{"formula": "huangite CaAl6S4O28H12", "xc": "HSE06", "calculated band gap [eV]": 7.95}
{"formula": "CaAgNaF4", "sg": "Imma, #74", "xc": "r2SCAN", "formation energy [eV per atom]": -2.91}
{"formula": "Mg2Ag3Sn2", "sg": "Immm", "xc": "r2SCAN", "plasma frequency [eV]": 6.52, "rms Fermi velocity [×10⁵ m/s]": 10.8, "resistivity times mean free path [×10⁻¹⁶ Ω m²]": 12.9, "lowest plasma frequency [eV]": 6.35, "highest plasma frequency [eV]": 6.67, "resistivity times mean free path along best axis [×10⁻¹⁶ Ω m²]": 12.6}
{"formula": "Ir2Gd", "sg": "Fd-3m, #227", "case": "Gd-155 Moessbauer spectrometry", "xc": "r2SCAN", "isomer shift against a source in SmPd3 (Gd) [mm/s]": 0.32, "quadrupole coupling (Gd) [mm/s]": 0.00}
{"formula": "hexagonal molybdenum disilicide", "case": "arsenic-on-silicon substitution (As(Si)), under the most favorable growth conditions for the defect", "xc": "r2SCAN with HSE06 band edges", "remark": "further charges may be stable", "formation energy with Fermi level in mid gap [eV]": 1.39}
{"formula": "Al3ZnRh4", "sg": "I4/mmm, #139", "xc": "r2SCAN", "interband ε2 (0.5 eV)": 15, "interband ε2 (0.75 eV)": 15, "interband ε2 (1 eV)": 19, "interband ε2 (1.25 eV)": 22, "interband ε2 (1.5 eV)": 21, "interband ε2 (2 eV)": 17}
{"formula": "PdSnS", "sg": "Pca21", "xc": "r2SCAN", "electron effective mass [electron masses]": 0.19}
{"formula": "In3NaI8", "sg": "C2/m, #12", "xc": "r2SCAN+rVV10", "electrons per atom (filled shells, In 5s)": 1.3, "band centre from the valence band top (filled shells, In 5s) [eV]": -4.33, "electrons per atom (filled shells, In 5p)": 1.4, "electrons per atom (filled shells, I 5p)": 5.3, "band centre from the valence band top (filled shells, I 5p) [eV]": -1.82}
{"formula": "niobium trisulfide-I", "sg": "P-1, #2", "xc": "r2SCAN + SOC", "remark": "The undoped crystal's own electrons and holes change the coefficient by 10 μV/K or more up to 10¹⁹ per cm³ at 600 K and up to 10²⁰ at 900 K, and the second set's often at heavier doping and lower temperature too. Those values, of which some even have their sign reversed, hang on the gap, and on giving electrons and holes the same relaxation time. r2SCAN usually makes a gap too narrow. HSE06 gives these bands a gap of 1.09 eV", "undoped Seebeck coefficient (best conducting, 300 K) [μV/K]": -830, "undoped Seebeck coefficient (best conducting, 600 K) [μV/K]": -496, "undoped Seebeck coefficient (best conducting, 900 K) [μV/K]": -392, "undoped Seebeck coefficient (second, 300 K) [μV/K]": -253, "undoped Seebeck coefficient (second, 600 K) [μV/K]": -162, "undoped Seebeck coefficient (second, 900 K) [μV/K]": -108}
{"formula": "La2Ni2Sb", "sg": "P4/mbm", "xc": "r2SCAN", "states at the Fermi level per eV per atom of its element (La 5d)": 0.76, "states at the Fermi level per eV per atom of its element (La 4f)": 0.096, "states at the Fermi level per eV per atom of its element (Ni 3d)": 0.52, "states at the Fermi level per eV per atom of its element (Sb 5s)": 0.014, "states at the Fermi level per eV per atom of its element (Sb 5p)": 0.31}
{"formula": "C20H31N8O11V3Zn2", "sg": "P1, #1", "xc": "r2SCAN+rVV10", "gap slope with pressure [meV/GPa]": -199, "calculated gap slope with log volume [eV]": 3.65, "calculated least direct gap slope with log volume [eV]": 3.61, "hydrostatic bulk modulus [GPa]": 18.3}
{"formula": "antimony triselenide", "sg": "R-3c, #167", "case": "free holes", "xc": "r2SCAN + SOC", "remark": "The undoped crystal's own electrons and holes change the coefficient by 10 μV/K or more up to 10¹⁸ per cm³ at 300 K, up to 10¹⁹ at 600 K and up to 10²⁰ at 900 K, and the second set's often at heavier doping and lower temperature too. Those values, of which some even have their sign reversed, hang on the gap, and on giving electrons and holes the same relaxation time. r2SCAN usually makes a gap too narrow. HSE06 gives these bands a gap of 0.30 eV", "highest power factor over relaxation time (with a coefficient of at least 100 microvolt per K, 600 K) [×10¹⁰ W/(m K² s)]": 7.4}
{"formula": "AuPt4Sc5", "sg": "P4/mmm, #123", "xc": "r2SCAN", "interband ε2 (0.5 eV)": 47, "interband ε2 (0.75 eV)": 14, "interband ε2 (1 eV)": 9.8, "interband ε2 (1.25 eV)": 8.9, "interband ε2 (1.5 eV)": 7.2, "interband ε2 (2 eV)": 5.2}
{"formula": "tungsten(VI) oxide", "sg": "Pbcm, #57", "xc": "r2SCAN + SOC", "undoped Seebeck coefficient (a, 900 K) [μV/K]": 1130, "undoped Seebeck coefficient (b, 900 K) [μV/K]": -693, "undoped Seebeck coefficient (c, 900 K) [μV/K]": -730}
{"formula": "Al9Ni2Ca", "sg": "P6/mmm, #191", "xc": "r2SCAN", "resistivity times mean free path along worst axis [×10⁻¹⁶ Ω m²]": 19.9}
{"formula": "AsP3", "sg": "R3, #146", "case": "neutral hydrogen interstitial (H(i)), As-rich limit, 36-atom supercell", "xc": "SCAN+rVV10", "remark": "doubtful: it includes the strain energy of another functional's geometry", "formation energy [eV]": 0.93}
{"formula": "PdB2O4", "sg": "I-42d, #122", "case": "vacant oxygen site (Vac(O)), Wyckoff 8d, x = 0.25, y = 0.25, z = 0.12, optimal growth conditions for forming this defect", "xc": "r2SCAN with HSE06 band edges", "remark": "further charges may be stable", "formation energy with Fermi level at valence band top (charge +2) [eV]": 0.85, "formation energy with Fermi level at valence band top (charge +1) [eV]": 1.68, "formation energy with Fermi level at valence band top (charge 0) [eV]": 4.02}
{"formula": "ordered Sc0.5Al0.5N", "sg": "C2/m, #12", "xc": "HSE06", "density [g/cm³]": 3.612, "mean distance to the nearest neighbour [Å]": 1.965, "lattice constant a [Å]": 10.53, "lattice constant b [Å]": 3.467, "lattice constant c [Å]": 6.161, "β of the conventional cell [°]": 125.2}
{"formula": "Pb3Ge5", "sg": "Amm2, #38", "xc": "r2SCAN", "volume [Å³ per atom]": 29.5}
{"formula": "Y2AuGe2", "sg": "P4/mbm", "xc": "r2SCAN", "interband ε2 (0.5 eV)": 19, "interband ε2 (0.75 eV)": 23, "interband ε2 (1 eV)": 19, "interband ε2 (1.25 eV)": 21, "interband ε2 (1.5 eV)": 19, "interband ε2 (2 eV)": 20}
{"formula": "Bi3O2S3", "sg": "I4/mmm, #139", "case": "free holes", "xc": "HSE06 + SOC", "Seebeck coefficient at 300 K (doping 1e+18 per cm³) [μV/K]": 542, "Seebeck coefficient at 300 K (doping 1e+19 per cm³) [μV/K]": 355, "Seebeck coefficient at 300 K (doping 1e+20 per cm³) [μV/K]": 181, "Seebeck coefficient at 300 K (doping 1e+21 per cm³) [μV/K]": 79}
{"formula": "C6H18Si2Te", "sg": "C2/c", "xc": "r2SCAN+rVV10", "mean Bader basin volume (Si) [Å³]": 6.3, "mean Bader basin volume (C) [Å³]": 14.6, "mean Bader basin volume (H) [Å³]": 7.5, "mean Bader basin volume (Te) [Å³]": 51.5}
{"formula": "RbBi3O4Br2", "sg": "Amm2", "xc": "r2SCAN shifted to the HSE06 gap", "onset of direct absorption at 1 per μm [eV]": 3.70, "calculated onset above band gap [eV]": 0.40, "onset of direct absorption at 10 per μm [eV]": 4.15, "direct absorption at 589 nm [per μm]": 0.00, "efficiency of an ideal solar cell 0.5 μm thick by direct absorption [%]": 0.5}
{"formula": "SnPdRhY", "sg": "F-43m, #216", "xc": "r2SCAN", "elastic constant (C11) [GPa]": 163, "elastic constant (C12) [GPa]": 116, "elastic constant (C44) [GPa]": 39.8}